Simulation summary

- wolframite NiWO4: the spin-polarised Bethe-Salpeter equation (on G0W0's levels from HSE06) Edd (lowest exciton, BSE) 0.79 eV